{"compound": "rutile IrO2", "method": "DFT-r2SCAN", "unit cell volume [Å³]": 63.66, "number of formula units Z": 2}
{"compound": "Pt2Ni6Fe", "space_group": "C2/m", "method": "DFT-r2SCAN", "conventional cell volume (Z = 2) [Å³]": 213.8}